DFT results

formula; symmetry; method; result; experiment
HgO6Po2Zn; R3; r²SCAN+D4; "crystal density 9.16 g/cm^3; formation energy ΔEcp relative to the most competing phases 74 meV/atom"; -
cubic NaNbO3; -; r2SCAN; "crystal density 4.42 g/cm^3; formation energy ΔEcp relative to the most competing phases 33 meV/atom; cohesive energy of the solid 5.91 eV atom⁻¹"; NaNbO3 (lueshite, Pbcm): density = 4.575 g/cm³ (X-ray density)
AsGeNaO5; P1; r2SCAN; "crystal density 4.72 g/cm^3; formation energy ΔEcp relative to the most competing phases 35 meV/atom; cohesive energy of the solid 4.43 eV atom⁻¹"; -
Mg2NiH4; C2/c; r2SCAN; "crystal density 2.77 g/cm^3; formation energy ΔEcp relative to the most competing phases -58 meV/atom; cohesive energy of the solid 2.79 eV atom⁻¹"; density = 2.685 g/cm³
TiCl3 (titanium chloride); P63/m; PBE; "crystal density 1.77 g/cm^3; formation energy ΔEcp relative to the most competing phases 85 meV/atom; cohesive energy of the solid 3.98 eV atom⁻¹"; "TiCl3 (hexagonal): density = 2.64 g/cm³ (298 K); TiCl3 (phase not stated): cohesive energy = 3.93 eV per atom (heats of formation)"
BaTaS3 (barium tantalum sulfide); P63/mmc; HSEsol; "crystal density 6.06 g/cm^3; formation energy ΔEcp relative to the most competing phases -7 meV/atom"; density = 5.8 g/cm³ (hexagonal, BaVS3 type)
Ga6H3P7; R3; r2SCAN; "crystal density 3.64 g/cm^3; formation energy ΔEcp relative to the most competing phases 44 meV/atom; cohesive energy of the solid 3.34 eV atom⁻¹"; -
NaAlF4 (sodium aluminum fluoride); Pnc2; r2SCAN; "crystal density 3.05 g/cm^3; formation energy ΔEcp relative to the most competing phases 23 meV/atom; cohesive energy of the solid 4.95 eV atom⁻¹"; -